DFT results

* YCu3Te3 [R-3]: r²SCAN shifted to the HSE06 gap calculated E_onset − E_g 0.55 eV, photon energy hν at the 10 per micron onset of direct absorption 2.15 eV, absorption coefficient at 589 nm from direct transitions 7.2 per μm, limiting efficiency of a 0.5-micrometre-thick solar cell based on the direct absorption spectrum 16.8 %
* HgZnSe2 [P-4m2]: r²SCAN+rVV10 shifted to the HSE06 gap calculated E_onset − E_g 0.03 eV, photon energy hν at the 10 per micron onset of direct absorption 2.45 eV, absorption coefficient at 589 nm from direct transitions 7.8 per μm, limiting efficiency of a 0.5-micrometre-thick solar cell based on the direct absorption spectrum 28.4 %
* Na2BaPtH8 [P-3m1]: r²SCAN shifted to the HSE06 gap calculated E_onset − E_g 1.10 eV, photon energy hν at the 10 per micron onset of direct absorption 4.46 eV, absorption coefficient at 589 nm from direct transitions 0.00 per μm, limiting efficiency of a 0.5-micrometre-thick solar cell based on the direct absorption spectrum 1.5 %
* CdAtBr [P21/m]: r²SCAN+rVV10 shifted to the HSE06 gap calculated E_onset − E_g 0.26 eV, photon energy hν at the 10 per micron onset of direct absorption 3.58 eV, absorption coefficient at 589 nm from direct transitions 0.00 per μm, limiting efficiency of a 0.5-micrometre-thick solar cell based on the direct absorption spectrum 9.4 %
* LiGaUBr6 [P-31c]: r²SCAN+U shifted to the HSE06 gap calculated E_onset − E_g 0.13 eV, photon energy hν at the 10 per micron onset of direct absorption 3.95 eV, absorption coefficient at 589 nm from direct transitions 0.00 per μm, limiting efficiency of a 0.5-micrometre-thick solar cell based on the direct absorption spectrum 10.5 %
* LiPb2NiO6 [P1]: r²SCAN+U shifted to the HSE06 gap calculated E_onset − E_g 0.36 eV, photon energy hν at the 10 per micron onset of direct absorption 2.74 eV, absorption coefficient at 589 nm from direct transitions 7.0 per μm, limiting efficiency of a 0.5-micrometre-thick solar cell based on the direct absorption spectrum 24.2 %
* Sr14Sn3As12 [R3]: r²SCAN+rVV10 shifted to the HSE06 gap calculated E_onset − E_g 0.04 eV, photon energy hν at the 10 per micron onset of direct absorption 1.87 eV, absorption coefficient at 589 nm from direct transitions 14 per μm, limiting efficiency of a 0.5-micrometre-thick solar cell based on the direct absorption spectrum 30.1 %
* K2NbBr6 [I4/mmm]: r²SCAN+rVV10 shifted to the HSE06 gap calculated E_onset − E_g 0.49 eV, photon energy hν at the 10 per micron onset of direct absorption 3.33 eV, absorption coefficient at 589 nm from direct transitions 0.14 per μm, limiting efficiency of a 0.5-micrometre-thick solar cell based on the direct absorption spectrum 8.7 %
* K3Sr2PtO6 [C2/m]: r²SCAN shifted to the HSE06 gap calculated E_onset − E_g 0.00 eV, photon energy hν at the 10 per micron onset of direct absorption 1.28 eV, absorption coefficient at 589 nm from direct transitions 0.94 per μm, limiting efficiency of a 0.5-micrometre-thick solar cell based on the direct absorption spectrum 28.1 %
* PaOSeCl [R3m]: r²SCAN shifted to the HSE06 gap + SOC calculated E_onset − E_g 0.27 eV, photon energy hν at the 10 per micron onset of direct absorption 2.32 eV, absorption coefficient at 589 nm from direct transitions 1.9 per μm, limiting efficiency of a 0.5-micrometre-thick solar cell based on the direct absorption spectrum 17.3 %
* IrWTe4 [Cm]: r²SCAN+rVV10 shifted to the HSE06 gap calculated E_onset − E_g 0.17 eV, photon energy hν at the 10 per micron onset of direct absorption 1.29 eV, absorption coefficient at 589 nm from direct transitions 31 per μm, limiting efficiency of a 0.5-micrometre-thick solar cell based on the direct absorption spectrum 19.3 %
* CdGaAlTe4 [I-4]: r²SCAN shifted to the HSE06 gap + SOC calculated E_onset − E_g 0.27 eV, photon energy hν at the 10 per micron onset of direct absorption 2.64 eV, absorption coefficient at 589 nm from direct transitions 2.1 per μm, limiting efficiency of a 0.5-micrometre-thick solar cell based on the direct absorption spectrum 19.8 %
* Hf3Pd4Bi2Sb2 [I-42m]: r²SCAN shifted to the HSE06 gap calculated E_onset − E_g 0.83 eV, photon energy hν at the 10 per micron onset of direct absorption 1.49 eV, absorption coefficient at 589 nm from direct transitions 50 per μm, limiting efficiency of a 0.5-micrometre-thick solar cell based on the direct absorption spectrum 6.3 %
* Rb4Ba2SnP4 [Cc]: r²SCAN+rVV10 shifted to the HSE06 gap calculated E_onset − E_g 0.19 eV, photon energy hν at the 10 per micron onset of direct absorption 2.42 eV, absorption coefficient at 589 nm from direct transitions 7.8 per μm, limiting efficiency of a 0.5-micrometre-thick solar cell based on the direct absorption spectrum 26.6 %
* K2Y2ZrSe6 [C2/m]: r²SCAN+rVV10 shifted to the HSE06 gap calculated E_onset − E_g 0.66 eV, photon energy hν at the 10 per micron onset of direct absorption 2.96 eV, absorption coefficient at 589 nm from direct transitions 0.00 per μm, limiting efficiency of a 0.5-micrometre-thick solar cell based on the direct absorption spectrum 4.9 %
* CaLa2ThN4 [I4/mmm]: r²SCAN shifted to the HSE06 gap + SOC calculated E_onset − E_g 0.78 eV, photon energy hν at the 10 per micron onset of direct absorption 2.29 eV, absorption coefficient at 589 nm from direct transitions 7.9 per μm, limiting efficiency of a 0.5-micrometre-thick solar cell based on the direct absorption spectrum 17.1 %